| Compound | Symmetry | Case | Theory | Remark | Result |
|---|---|---|---|---|---|
| MgHgZn2Se4 | I-42m | Mg vacancy | DD-RSH-CAM | further charges may be stable | (2+/0) defect level above the top of the valence band 0.70 eV; (2+/0) defect level below the bottom of the conduction band 1.83 eV; (0/2−) defect level above the top of the valence band 1.25 eV; (0/2−) defect level below the bottom of the conduction band 1.28 eV |
| MgNa₆S₄ | P6₃mc | substitutional P on the S site, Wyckoff site 2b, x = 1/3, y = 2/3, z = 0.06 | r²SCAN with HSE06 band edges | - | (3+/2+) defect level above the top of the valence band 0.70 eV; (3+/2+) defect level below the bottom of the conduction band 2.85 eV; (2+/+) defect level above the top of the valence band 0.73 eV; (2+/+) defect level below the bottom of the conduction band 2.83 eV; (+/0) defect level above the top of the valence band 1.03 eV; (+/0) defect level below the bottom of the conduction band 2.53 eV |
| AlCuTeSe | Cc | Al vacancy | HSE06 hybrid DFT | further charges may be stable | (−/2−) defect level above the top of the valence band 0.64 eV; (−/2−) defect level below the bottom of the conduction band 1.52 eV; (2−/3−) defect level above the top of the valence band 1.34 eV; (2−/3−) defect level below the bottom of the conduction band 0.83 eV |
| amorphous Sc2O3 | - | interstitial C, mean over sites | HSE06 hybrid DFT | this method failed its lab check; a learned potential made the glass | (+/−) defect level above the top of the valence band 3.49 eV; (+/−) defect level below the bottom of the conduction band 1.99 eV; (0/2−) defect level above the top of the valence band 3.60 eV; (0/2−) defect level below the bottom of the conduction band 1.88 eV; (2−/4−) defect level above the top of the valence band 4.10 eV; (2−/4−) defect level below the bottom of the conduction band 1.38 eV |
| NiAs-type MgTe | P63/mmc | interstitial Mg | r²SCAN+rVV10 with HSE06 band edges | further charges may be stable | (2+/+) defect level above the top of the valence band 1.46 eV; (2+/+) defect level below the bottom of the conduction band 0.05 eV; (+/0) defect level above the top of the valence band 1.50 eV; (+/0) defect level below the bottom of the conduction band 0.01 eV |
| BaZnCO₃F₂ | P6₃/m | F antisite on the O site | DD-RSH-CAM | further charges may be stable | (+/−) defect level above the top of the valence band 6.23 eV; (+/−) defect level below the bottom of the conduction band 3.65 eV |
| ferroelectric lithium niobate | - | substitutional Sn on the Nb site | HSE06 hybrid DFT | further charges may be stable | (3+/−) defect level above the top of the valence band 1.17 eV; (3+/−) defect level below the bottom of the conduction band 3.96 eV |
| LaCN₂Cl | P2₁/m | interstitial Cl | r²SCAN with HSE06 band edges | further charges may be stable | (+/−) defect level above the top of the valence band 1.41 eV; (+/−) defect level below the bottom of the conduction band 3.25 eV |
| BeZn₂O₃ | Imm2 | substitutional Li on the Be site | DD-RSH-CAM | further charges may be stable | (+/0) defect level above the top of the valence band 1.22 eV; (+/0) defect level below the bottom of the conduction band 3.94 eV; (0/−) defect level above the top of the valence band 1.30 eV; (0/−) defect level below the bottom of the conduction band 3.86 eV |
| ordered ZnSnAs₁.₅P₀.₅ | C2 | Zn vacancy | DD-RSH-CAM | further charges may be stable | (2+/2−) defect level above the top of the valence band 0.37 eV; (2+/2−) defect level below the bottom of the conduction band 0.69 eV |
| CdAg₂GeTe₂Se₂ | C2 | substitutional F on the Se site | DD-RSH-CAM | - | (+/−) defect level above the top of the valence band 0.87 eV; (+/−) defect level below the bottom of the conduction band 0.14 eV |
| ordered Ga₀.₂₅Al₀.₇₅N | Cm | N antisite on the Al site, 2a site at (0.5, 0, 0.5) | r²SCAN with HSE06 band edges | further charges may be stable | (2+/+) defect level above the top of the valence band 1.05 eV; (2+/+) defect level below the bottom of the conduction band 3.84 eV; (+/0) defect level above the top of the valence band 2.27 eV; (+/0) defect level below the bottom of the conduction band 2.62 eV; (0/−) defect level above the top of the valence band 2.69 eV; (0/−) defect level below the bottom of the conduction band 2.20 eV |
| α-Al2O3 | R-3c | Ca on Al's site next to a vacancy of Al | HSE06 hybrid DFT | Ca_Al–v_Al can rearrange into a lower defect | (2−/3−) defect level above the top of the valence band 2.43 eV; (2−/3−) defect level below the bottom of the conduction band 5.67 eV |
| hafnium silicate | I4₁/amd | F–vacancy complex (F_O–V_O) | PBE0 | - | (3+/+) defect level above the top of the valence band 3.62 eV; (+/−) defect level above the top of the valence band 6.02 eV; (−/2−) defect level above the top of the valence band 6.62 eV; (2−/3−) defect level above the top of the valence band 7.15 eV |
| zirconium silicate | I4₁/amd | N–Y complex (N_O–Y_Zr) | HSE06 hybrid DFT | - | (0/−) defect level above the top of the valence band 1.98 eV; (0/−) defect level below the bottom of the conduction band 4.47 eV; (−/2−) defect level above the top of the valence band 2.96 eV; (−/2−) defect level below the bottom of the conduction band 3.49 eV |
| Bi₄Au₃Sm₃ | I4̄3d | Au vacancy | r²SCAN+rVV10 with HSE06 band edges | 4f levels left out | (0/−) defect level above the top of the valence band 0.01 eV; (0/−) defect level below the bottom of the conduction band 0.76 eV |